Sr2VN3 (space group C2/c)
functional: r2SCAN+rVV10, without spin-orbit coupling, at 300 K
DOS effective mass of electrons m_de: 1.30 mₑ
hole density-of-states effective mass: 3.04 mₑ

Mg4Se3S (space group R3m)
functional: r2SCAN+rVV10, without spin-orbit coupling, at 300 K
DOS effective mass of electrons m_de: 1.56 mₑ
hole density-of-states effective mass: 2.97 mₑ

LuCuZn2Te4 (space group R3m)
functional: r2SCAN+rVV10, without spin-orbit coupling, at 300 K
DOS effective mass of electrons m_de: 1.58 mₑ
hole density-of-states effective mass: 0.75 mₑ

CsK2ScP2O8 (space group P-3m1)
functional: r2SCAN+rVV10
DOS effective mass of electrons m_de: 1.55 mₑ
hole density-of-states effective mass: 8.51 mₑ
minimum CB to CB+1 separation ΔE_min around the CBM: 0.21 eV
smallest principal value of the conduction-band effective mass tensor: 1.21 mₑ
effective electron mass m_n* in the direction of largest mass: 3.76 mₑ
energy separation between the CBM and the opposite-spin conduction band edge: 0.00 eV

lithium copper aluminum sulfide LiCuAl2S4 (space group I-4)
functional: r2SCAN meta-GGA
DOS effective mass of electrons m_de: 0.44 mₑ
hole density-of-states effective mass: 15.40 mₑ
minimum CB to CB+1 separation ΔE_min around the CBM: 0.32 eV
smallest principal value of the conduction-band effective mass tensor: 0.37 mₑ
effective electron mass m_n* in the direction of largest mass: 0.68 mₑ
energy separation between the CBM and the opposite-spin conduction band edge: 0.00 eV

zinc hafnium nitride ZnHfN2 (space group P3m1)
functional: r2SCAN+rVV10
DOS effective mass of electrons m_de: 7.40 mₑ
hole density-of-states effective mass: 1.18 mₑ
minimum CB to CB+1 separation ΔE_min around the CBM: 1.75 eV
smallest principal value of the conduction-band effective mass tensor: 0.76 mₑ
effective electron mass m_n* in the direction of largest mass: 4.29 mₑ
energy separation between the CBM and the opposite-spin conduction band edge: 0.00 eV